With r²SCAN + SOC, we obtain for LiTaO2F2 in P21/c a r2SCAN gap with the coupling of 4.61 eV.

With r²SCAN + SOC, we obtain for orthorhombic Br2Se2 in Aea2, No. 41 a r2SCAN gap with the coupling of 1.48 eV.

With r²SCAN + SOC, we obtain for orthorhombic KN3Si2 in Cmc2_1, No. 36 a r2SCAN gap with the coupling of 4.27 eV.

With r²SCAN + SOC, we obtain for rhombohedral AuF2Li in R-3m, No. 166 a r2SCAN gap with the coupling of 1.17 eV.

Calculations on hexagonal LaP3O9·3H2O in P-6, No. 174 with r²SCAN + SOC yield a r2SCAN gap with the coupling of 5.76 eV.

Calculations on orthorhombic C2H8Hg3NSb3Se8 in Aem2, No. 39 with r²SCAN + SOC yield a r2SCAN gap with the coupling of 1.93 eV.

With r²SCAN + SOC, we obtain for monoclinic C12H9ClN4O6 in P2_1, No. 4 a r2SCAN gap with the coupling of 2.10 eV.

Calculations on monoclinic C10H9BrClNO2 in P2_1, No. 4 with r²SCAN + SOC yield a r2SCAN gap with the coupling of 4.14 eV.

Calculations on Mg2TeI2 in R-3m with r²SCAN + SOC yield a r2SCAN gap with the coupling of 1.89 eV.

Calculations on monoclinic C8H10O4 in P2_1/c, No. 14 with r²SCAN + SOC yield a r2SCAN gap with the coupling of 2.19 eV.

Calculations on I2Cl in C2 with r²SCAN + SOC yield a r2SCAN gap with the coupling of 1.40 eV.

With r²SCAN + SOC, we obtain for monoclinic Cl8Ga2InPa in P2/m, No. 10 a r2SCAN gap with the coupling of 1.03 eV.

Calculations on monoclinic BiGaTe3 in P2_1/m, No. 11 with r²SCAN + SOC yield a r2SCAN gap with the coupling of 0.00 eV.

Calculations on cubic Ir3Si7 in Im-3m, No. 229 with r²SCAN + SOC yield a r2SCAN gap with the coupling of 0.48 eV.

Calculations on KV2SbO8 in Pnma with r²SCAN + SOC yield a r2SCAN gap with the coupling of 3.42 eV.

With r²SCAN + SOC, we obtain for monoclinic C15H15IN2O4 in Cc, No. 9 a r2SCAN gap with the coupling of 2.59 eV.

With r²SCAN + SOC, we obtain for cubic Ba2InO6Pa in Fm-3m, No. 225 a r2SCAN gap with the coupling of 3.33 eV.

With r²SCAN + SOC, we obtain for monoclinic Cu10S13Te4 in Cm, No. 8 a r2SCAN gap with the coupling of 0.55 eV.